Computed values

compound & symmetry & method & mean phonon wavenumber at the r²SCAN+U level [cm-1] & upper limit of the r²SCAN+U phonon spectrum [cm-1] & zero-point energy (r2SCAN+U) [meV per atom] & vibrational heat capacity C$_{v}$ at 298 K from r2SCAN+U harmonic phonons [J/(mol K)] \\
\hline
monoclinic sodium hexafluorocobaltate(III) (Na3CoF6) & P2$_{1}$/c & harmonic phonons (r²SCAN+U, with PBEsol+U's Born charges) & 247 & 573 & 45.9 & 217 \\
trigonal Li$_{3}$CoF$_{5}$ & P3 & harmonic phonons (r²SCAN+U, with PBEsol+U's Born charges) & 306 & 635 & 56.9 & 185.4 \\
clinopyroxene CaCoSi$_{2}$O$_{6}$ & - & harmonic phonons (r²SCAN+U, with PBEsol+U's Born charges) & 462 & 1144 & 85.9 & 169 \\
trigonal manganese antimonate (MnSb2O6) & P$\bar{3}$1m & harmonic phonons (r²SCAN+U, with PBE+U's Born charges) & 386 & 690 & 71.8 & 164.7 \\